Calculated properties

When orthorhombic zinc tungstate in Pnc2 is calculated with r²SCAN, the volume of the conventional unit cell is 133.2 Å³ and the number of atoms in the cell is 12.
We ran GFN1-xTB (tight binding) on trigonal Al<sub>6</sub>P<sub>3</sub>As<sub>2</sub>Sb in P3m1 and found that its unit cell volume (12 atoms) is 264.2 Å³ and its volume per atom is 22.02 Å³.
When rhombohedral strontium orthotellurate in R-3 is calculated with r²SCAN, the volume of the conventional unit cell (hexagonal axes, Z = 6) is 971.4 Å³.
We ran r²SCAN on tetragonal Al<sub>3</sub>GaSb<sub>4</sub> in I-42m and found that its volume of the conventional unit cell is 469.0 Å³ and its number of atoms in the cell is 16.